Crystal & Space group & Method & Total magnetic moment [μB/formula unit] \\
\hline
Ir$_{2}$Pt$_{4}$Si$_{5}$ & P2$_{1}$/m, monoclinic & DFT-r2SCAN & 0.00 \\